First-principles data

crystal, symmetry, method, remark, result
rhombohedral Sr2AuAl, R3m, MS-PBEl, -, volume of the conventional unit cell (hexagonal axes) 439.3 Å³; number of formula units Z 3; volume per atom 36.61 Å³
orthorhombic PO2F, Pna21, hybrid DFT (HSE06), -, volume of the conventional unit cell (Z = 4) 241.0 Å³
orthorhombic Sr2BiVO6, Cmc21, DFT (r2SCAN), -, volume of the conventional unit cell 662.0 Å³; number of atoms in the cell 40; volume per atom 16.55 Å³
ThZr3N, Pmn21, DFT (r2SCAN), -, volume of the conventional unit cell (10 atoms) 215.0 Å³
hexagonal MgO, P63/mmc, DFT (r2SCAN), -, volume of the conventional unit cell 223.7 Å³; number of formula units Z 12
Mn4Co8Ga3Ge, R-3m, DFT (r2SCAN), -, "volume of the conventional unit cell (hexagonal axes, 48 atoms) 549.1 Å³"
hexagonal Sc4ZrC3SbHF, P63mc, DFT (r2SCAN), -, volume of the conventional unit cell 310.2 Å³; number of formula units Z 2
tetragonal La2MnPd3P4, P-4m2, DFT (PBEsol), not the ground state, volume of the conventional unit cell (Z = 1) 172.8 Å³